Simulation summary

Within a fit to the RPA's screening (on r2SCAN's bands), HgK2SnTe4 in I-4, no. 82 is found to have an inverse range of the screening of 1.06 Å⁻¹.
tetragonal double perovskite barium yttrium tantalate was studied in a fit to the RPA's screening (on r2SCAN's bands), where its inverse range of the screening equals 1.40 Å⁻¹.